Compound, Space group, Method, Result
AgCuZnGeSe4, I-4, PET-OMat-S (machine-learned potential), cell volume V 385.7 Å³; number of atoms in the cell 16
Nb-In-Bi compound Nb3InBi, I4mm, r2SCAN+rVV10, cell volume V (10 atoms) 198.8 Å³